Simulation summary

According to r2SCAN+rVV10, PtRu2(NH3)10Cl10 [C2/m] has an atomization energy per atom with SOC of 3.43 eV per atom.

At the r2SCAN level, wadeite-type K2HfSi3O9 shows an atomization energy per atom with SOC of 6.23 eV per atom.

At the r2SCAN level, TaMnIrAl [F-43m] shows an atomization energy per atom with SOC of 5.80 eV per atom.

According to r2SCAN, Al2IrO6 [P42/mnm] has an atomization energy per atom with SOC of 5.55 eV per atom.

According to r2SCAN, orthorhombic NaTaO3 [Pnma] has an atomization energy per atom with SOC of 6.32 eV per atom.

At the r2SCAN+rVV10 level, C5H11Cl2NO2PtS [P1] shows an atomization energy per atom with SOC of 4.18 eV per atom.